Simulation summary

When the Nb$_{\mathrm{Zr}}$ defect in Zr$_7$O$_{11}$N$_2$ (P1) is calculated with the study of a defect in HSE06 (with r²SCAN's lattice and size correction), the defect's acceptor level by HSE06, above the valence-band top is 3.81 eV, the defect's deepest level by HSE06, from the nearer band edge is 1.32 eV and the dopant donor level below the conduction-band bottom, by HSE06 is 1.32 eV.